- magnesium zinc gallium oxide (MgZnGa₄O₈) (#12), Cd_{Ga} center (4-fold site), site fraction 1/8: HSE06 calculated max. energy gap near E_F 2.234 eV, calculated E_gap (HOMO-LUMO) 0.535 eV, net spin magnetic moment per cell 1 μB, highest spin magnetic moment among all atomic sites 0.321 μB; vs lab value: undoped Zn0.5Mg0.5Ga2O4 (alloy, spinel, Fd-3m): optical gap 4.75 eV (single crystal, optical absorption)